r2SCAN+rVV10 run on GaMgAgTe3 in #8 finished: largest longitudinal-mode acousto-optic figure of merit = 85.83 10⁻¹⁵ s³/kg, maximum n⁷p²/(ρv) for Brillouin scattering = 214 10⁻⁹ m² s/kg, pressure derivative of the average refractive index (dn/dP) = -8.11 10⁻³ per GPa, max. stress optical coefficient (SOC) = 50.21 per TPa